Computed values

[AM05] Ag2 Au1 In1 (#123): volume of the conventional unit cell = 70.96 Å³, number of formula units Z = 1
[r2SCAN+D3(BJ)] Mo3 S4 Se4 W1 (#8): cell volume = 462.8 Å³, number of atoms in the cell = 24, volume per atom = 19.28 Å³
[r2SCAN+U] Ag5 Cl8 Cr1 (#65): unit cell volume (28 atoms) = 661.1 Å³
[PET-OMat-S (machine-learned potential)] Co3 Ga1 Nb1 Ta1 (#187): cell volume (12 atoms) = 159.4 Å³
[DFT (r2SCAN)] Au1 Ba2 La1 O6 (#7): cell volume = 335.2 Å³, number of atoms in the cell = 20, volume per atom = 16.76 Å³
[optB88-vdW] Al4 C1 N2 O1 (#121): cell volume V (16 atoms) = 179.1 Å³
[r2SCAN+D3(BJ)] Ca2 Ir1 Ni1 (#160): conventional cell volume (hexagonal axes) = 313.8 Å³, number of atoms in the cell = 12, volume per atom = 26.15 Å³
[DFT (PBEsol)] Ge1 O2 (#70) (remark: doubtful): conventional cell volume (Z = 16) = 811.8 Å³